DFT results

[r2SCAN with HSE06 band edges] LaPS [Pnma], As on the S site, 4c (0.01, 0.25, 0.31): donor level (+1/0) above E_v = 0.22 eV, donor level (+1/0) below E_c = 0.52 eV, acceptor level (0/−1) above E_v = 0.28 eV, acceptor level (0/−1) below E_c = 0.46 eV
[DD-RSH-CAM] cubic perovskite CsCaF3 [Pm-3m], interstitial F: donor level (+1/0) above E_v = 1.82 eV, donor level (+1/0) below E_c = 11.08 eV, acceptor level (0/−1) above E_v = 5.23 eV, acceptor level (0/−1) below E_c = 7.67 eV